Simulation summary

formula	symmetry	functional	unit-cell volume [Å³]	number of formula units Z
Cs₂K₂Na₄Te₃Se	Pm	HSE06 hybrid DFT	440.3	1